DFT results

At the r2SCAN level, Tl₂Ag₂F₇ (#65) shows a 2p orbital population per F atom (occupied states) of 5.6 and an E_F-referenced center of mass of the occupied F 2p partial DOS of -5.08 eV.
According to r2SCAN, Na₃TlY₂O₆ (#12) has a 6s orbital population per Tl atom (occupied states) of 0.9, an occupied Tl 6s band center relative to the valence band maximum of -5.04 eV, a 6p orbital population per Tl atom (occupied states) of 0.8, an occupied Tl 6p band center relative to the valence band maximum of -2.35 eV, a 4d orbital population per Y atom (occupied states) of 1.2 and an occupied Y 4d band center relative to the valence band maximum of -1.92 eV.
According to r2SCAN, La₃Ag₃In₈ (#71) has a 5d orbital population per La atom (occupied states) of 2.2, an E_F-referenced center of mass of the occupied La 5d partial DOS of -2.29 eV, a 4f orbital population per La atom (occupied states) of 0.1, an E_F-referenced center of mass of the occupied La 4f partial DOS of -1.54 eV, a 4d orbital population per Ag atom (occupied states) of 9.8 and an E_F-referenced center of mass of the occupied Ag 4d partial DOS of -5.16 eV.
At the r2SCAN level, Cu2Hg2SF6 (Fd-3m) shows a 2p orbital population per F atom (occupied states) of 5.7 and an E_F-referenced center of mass of the occupied F 2p partial DOS of -4.69 eV.
At the r2SCAN level, CrAu14Sb (Amm2) shows a 3d orbital population per Cr atom (occupied states) of 5.0, an E_F-referenced center of mass of the occupied Cr 3d partial DOS of -1.55 eV, a 5d orbital population per Au atom (occupied states) of 9.8, an E_F-referenced center of mass of the occupied Au 5d partial DOS of -4.34 eV, a 5s orbital population per Sb atom (occupied states) of 1.8 and an E_F-referenced center of mass of the occupied Sb 5s partial DOS of -9.64 eV.
At the r²SCAN+rVV10 level, Cs6AuH4 (Cmcm) shows a 5p orbital population per Cs atom (occupied states) of 6.0, an E_F-referenced center of mass of the occupied Cs 5p partial DOS of -10.93 eV, a 5d orbital population per Au atom (occupied states) of 9.9, an E_F-referenced center of mass of the occupied Au 5d partial DOS of -4.48 eV, a 1s orbital population per H atom (occupied states) of 1.6 and an E_F-referenced center of mass of the occupied H 1s partial DOS of -3.10 eV.
According to r²SCAN+U, FeClF (#131) has a 3d orbital population per Fe atom (occupied states) of 6.2, an occupied Fe 3d band center relative to the valence band maximum of -3.15 eV, a 3p orbital population per Cl atom (occupied states) of 5.6, an occupied Cl 3p band center relative to the valence band maximum of -3.07 eV, a 2p orbital population per F atom (occupied states) of 5.7 and an occupied F 2p band center relative to the valence band maximum of -4.53 eV.
According to r²SCAN+rVV10, C₄H₁₀Cl₂GaN (#14) has a 4p orbital population per Ga atom (occupied states) of 0.9, an occupied Ga 4p band center relative to the valence band maximum of -2.53 eV, a 2p orbital population per C atom (occupied states) of 3.2, an occupied C 2p band center relative to the valence band maximum of -3.24 eV, a 3p orbital population per Cl atom (occupied states) of 5.4 and an occupied Cl 3p band center relative to the valence band maximum of -1.34 eV.
At the r²SCAN+rVV10 level, CoSbSe₃ (#62) shows a 3d orbital population per Co atom (occupied states) of 7.7, an occupied Co 3d band center relative to the valence band maximum of -1.75 eV, a 5s orbital population per Sb atom (occupied states) of 1.9, an occupied Sb 5s band center relative to the valence band maximum of -8.89 eV, a 5p orbital population per Sb atom (occupied states) of 2.6 and a 4p orbital population per Se atom (occupied states) of 4.4.
At the r²SCAN+rVV10 level, Cs₂TcI₂Br₄ (#139) shows a 4p orbital population per Br atom (occupied states) of 5.4 and an occupied Br 4p band center relative to the valence band maximum of -2.03 eV.
At the r2SCAN level, MnCoGe₄ (#87) shows a 3d orbital population per Mn atom (occupied states) of 5.7, an E_F-referenced center of mass of the occupied Mn 3d partial DOS of -3.02 eV, a 3d orbital population per Co atom (occupied states) of 7.9, an E_F-referenced center of mass of the occupied Co 3d partial DOS of -2.42 eV, a 4s orbital population per Ge atom (occupied states) of 1.5 and an E_F-referenced center of mass of the occupied Ge 4s partial DOS of -8.69 eV.
At the r²SCAN+rVV10 level, K₃La₂PrS₆ (#12) shows a 3p orbital population per S atom (occupied states) of 4.9 and an occupied S 3p band center relative to the valence band maximum of -1.02 eV.
At the r2SCAN level, Y₆Co₂Bi (#71) shows a 4d orbital population per Y atom (occupied states) of 2.1, an E_F-referenced center of mass of the occupied Y 4d partial DOS of -1.52 eV, a 3d orbital population per Co atom (occupied states) of 7.9, an E_F-referenced center of mass of the occupied Co 3d partial DOS of -1.82 eV, a 6s orbital population per Bi atom (occupied states) of 1.6 and an E_F-referenced center of mass of the occupied Bi 6s partial DOS of -11.56 eV.
According to r²SCAN+rVV10, CeCBr (#12) has a 5d orbital population per Ce atom (occupied states) of 1.9, a 4f orbital population per Ce atom (occupied states) of 1.1, an occupied Ce 4f band center relative to the valence band maximum of -0.55 eV, a 2p orbital population per C atom (occupied states) of 3.0, a 4p orbital population per Br atom (occupied states) of 5.3 and an occupied Br 4p band center relative to the valence band maximum of -4.04 eV.
According to r2SCAN, Rh6IrAl (P4/mmm) has a 4d orbital population per Rh atom (occupied states) of 8.2, an E_F-referenced center of mass of the occupied Rh 4d partial DOS of -3.05 eV, a 5d orbital population per Ir atom (occupied states) of 7.7, an E_F-referenced center of mass of the occupied Ir 5d partial DOS of -3.81 eV, a 3p orbital population per Al atom (occupied states) of 2.1 and an E_F-referenced center of mass of the occupied Al 3p partial DOS of -4.02 eV.
At the r2SCAN level, beta-MoB (Cmcm) shows a 4d orbital population per Mo atom (occupied states) of 5.1, an E_F-referenced center of mass of the occupied Mo 4d partial DOS of -3.79 eV, a 2p orbital population per B atom (occupied states) of 2.4 and an E_F-referenced center of mass of the occupied B 2p partial DOS of -5.46 eV.
According to r2SCAN, tantalum orthoborate (#141) has a 5d orbital population per Ta atom (occupied states) of 2.3, an occupied Ta 5d band center relative to the valence band maximum of -4.40 eV, a 2p orbital population per B atom (occupied states) of 1.0, an occupied B 2p band center relative to the valence band maximum of -5.56 eV, a 2p orbital population per O atom (occupied states) of 4.9 and an occupied O 2p band center relative to the valence band maximum of -3.26 eV.
According to r2SCAN, Ba3BP3O12 (Ibca) has a 5p orbital population per Ba atom (occupied states) of 5.9, an occupied Ba 5p band center relative to the valence band maximum of -10.26 eV, a 2p orbital population per B atom (occupied states) of 1.1, an occupied B 2p band center relative to the valence band maximum of -7.19 eV, a 3p orbital population per P atom (occupied states) of 1.1 and an occupied P 3p band center relative to the valence band maximum of -4.98 eV.
According to r²SCAN+rVV10, Rb₃Nd₂TbTe₆ (#12) has a 5p orbital population per Te atom (occupied states) of 4.8 and an occupied Te 5p band center relative to the valence band maximum of -1.55 eV.
At the r2SCAN level, La₂Ga₂Si (#63) shows a 4p orbital population per Ga atom (occupied states) of 2.2, an E_F-referenced center of mass of the occupied Ga 4p partial DOS of -2.54 eV, a 3p orbital population per Si atom (occupied states) of 2.9 and an E_F-referenced center of mass of the occupied Si 3p partial DOS of -2.26 eV.
According to r2SCAN, Sr₃BiRhO₆ (#167) has a 6s orbital population per Bi atom (occupied states) of 1.8, an occupied Bi 6s band center relative to the valence band maximum of -9.31 eV, a 6p orbital population per Bi atom (occupied states) of 1.5, an occupied Bi 6p band center relative to the valence band maximum of -4.46 eV, a 4d orbital population per Rh atom (occupied states) of 7.3 and an occupied Rh 4d band center relative to the valence band maximum of -2.69 eV.
At the r²SCAN+rVV10 level, CuTe₂Se₂ (#15) shows a 3d orbital population per Cu atom (occupied states) of 9.7, an E_F-referenced center of mass of the occupied Cu 3d partial DOS of -2.54 eV, a 5s orbital population per Te atom (occupied states) of 1.9, an E_F-referenced center of mass of the occupied Te 5s partial DOS of -11.35 eV, a 5p orbital population per Te atom (occupied states) of 3.9 and an E_F-referenced center of mass of the occupied Te 5p partial DOS of -3.43 eV.
According to r2SCAN, SrNb4O6 (P4/mmm) has a 4d orbital population per Nb atom (occupied states) of 3.4, an E_F-referenced center of mass of the occupied Nb 4d partial DOS of -3.74 eV, a 2p orbital population per O atom (occupied states) of 4.9 and an E_F-referenced center of mass of the occupied O 2p partial DOS of -5.96 eV.
At the r2SCAN level, Tb₄IrIn (#216) shows a 5p orbital population per In atom (occupied states) of 2.4 and an E_F-referenced center of mass of the occupied In 5p partial DOS of -2.09 eV.